Simulation summary

Crystal; Space group; Method; Result
Pt₂ZrHfSe₄Te₄; #8; rVV10; cell volume (24 atoms) 637.9 Å³
SnIn₅Ru₆; #65; r2SCAN meta-GGA; volume of the unit cell (24 atoms) 395.4 Å³
Zn₆CdO₇; #146; HSE06 hybrid DFT; "unit cell volume (hexagonal axes) 523.3 Å³; number of atoms in the cell 42; volume per atom 12.46 Å³"
ZrKRb₂OF₅; #107; r2SCAN+D3(BJ)-ATM; cell volume V (Z = 2) 378.6 Å³
cubic ZrN; -; DFT-LDA; "conventional cell volume (Z = 4) 91.82 Å³; volume per atom 11.48 Å³"
GeSi₂N₄; #11; PET-MAD-S 1.6+D3(BJ) (machine-learned potential); "unit cell volume 152.7 Å³; number of formula units Z 2; volume per atom 10.91 Å³"
Rh₂CaGeP; #107; PET-OMAD-S (machine-learned potential); "volume of the conventional unit cell 163.8 Å³; number of formula units Z 2; volume per atom 16.38 Å³"
Sb₈Se₅STe₆; #8; rev-vdW-DF2; "unit cell volume 1180 Å³; number of formula units Z 2"